Calculated properties

crystal	symmetry	system	functional	remark	result
BiCuO2	P21/m	-	r2SCAN+rVV10 shifted to the HSE06 gap	-	principal refractive index at 589 nm (17° from a) 2.51; nb(589 nm) 2.80; refractive index at 589 nm at 11° to the c axis 2.92
VCu3S4(100) surface	P-43m, cubic	-	DFT-r2SCAN	-	surface ionization potential 4.55 eV
CdIn2GeN4	Cmc21	-	DFT-r2SCAN	-	modulus of elasticity in shear 62 GPa; Young's modulus E 162 GPa
La2IrO6	P21/c	-	DFT-r2SCAN	-	NN Ir–O separation 1.92 Å; NN La–O separation 2.42 Å
Ga5ZnSc	P4/mmm, tetragonal	-	DFT-r2SCAN	-	reflectivity at 450 nm 68 %; reflectivity at 550 nm 72 %; reflectivity at 633 nm 74 %; reflectivity at 650 nm 74 %
AgRbCsP	P21/m, monoclinic	-	r2SCAN+rVV10	-	E(VB) − E(VB−1) 0.38 eV
Ru5V4Ta	P4/mmm, tetragonal	-	r2SCAN+SOC	-	magnetocrystalline anisotropy coefficient 0.060 MJ/m³; MAE 0.026 meV per magnetic atom; net spin magnetization 0.13 T
Sr2Sc2B4O11	P-1, triclinic	-	DFT-r2SCAN	without LO-TO splitting	highest optical phonon frequency at Γ 1368 1/cm
In4NSb3	I-42m, tetragonal	-	DFT-PBEsol	-	elastic constant C44 26.92 GPa; Voigt-Reuss-Hill Poisson ratio ν_VRH 0.330; longitudinal sound speed in the polycrystalline material 3.700 km s⁻¹; transverse wave speed cT in a polycrystalline solid 1.862 km s⁻¹; Debye temperature from elastic constants 203.6 K
Pt3Si2	Cmcm, orthorhombic	-	LAK	-	DOS near EF (about ±0.4 eV) 0.306 states/eV per atom
CaZrB2O6	R-3, rhombohedral	-	DFT-r2SCAN	-	volume 11.3 Å³/atom
Zn4AuMg	F-43m, cubic	-	DFT-r2SCAN	-	bulk elastic modulus 98 GPa
Ta2Te3Se	Cm	-	r2SCAN+D4	-	volume 25.9 Å³/atom
Zn3Ag13	Amm2, orthorhombic	-	DFT-r2SCAN	-	mean atoms-in-molecules (AIM) charge on Ag -0.07 e; mean atoms-in-molecules (AIM) charge on Zn 0.30 e
Ga2Ag4Mg3	C2/m, monoclinic	-	DFT-r2SCAN	-	average QTAIM atomic volume of Mg 6.5 Å^3; average QTAIM atomic volume of Ag 24.9 Å^3; average QTAIM atomic volume of Ga 21.5 Å^3
FeBaSi4O10	P4/nmm, tetragonal	-	r2SCAN+U	-	O 2p orbital occupancy per atom 5.2; band center ε_2p − E_VBM of occupied O states -4.50 eV
MnCd2KBr8	P-1, triclinic	-	DFT-HSE06	-	magnitude of the largest Mn magnetic moment within atomic spheres 4.04 μ_B
MgLi2H4	Pbam, orthorhombic	-	DFT-r2SCAN	-	magnetization M 0.00 Bohr magnetons per atom
ScFeSb	P63mc	spins alternating (0001) planes	DFT-PBEsol	-	volume 17.2 Å³/atom
Mg3CuCl8	C2/m, monoclinic	-	r2SCAN+rVV10	-	formation energy per atom -1.85 eV atom⁻¹
NaSbS	P21/m, monoclinic	-	DFT-PBEsol	-	bulk elastic modulus 20 GPa
Pt5Te4	P21/c, monoclinic	phosphorus in an interstitial position	DFT-r2SCAN	-	effective volume of one added phosphorus atom 18.2 Å^3; difference in total cell magnetic moment (with minus without one interstitial P atom) 0.00 μ_B
Lu2Mo3O12	C2/c	at 600 K	DFT-r2SCAN	-	median mean free path of heat-carrying phonons 2.9 nm; v_median of heat-carrying phonons 2.1 km s⁻¹; median τph (heat carriers) 1.5 ps
C10H7Br3N2O	P-1, triclinic	-	r2SCAN+rVV10	-	NN C–H separation 1.08 Å; NN O–N separation 1.26 Å; NN C–N separation 1.32 Å; closest C–C contact distance 1.37 Å; NN C–Br separation 1.90 Å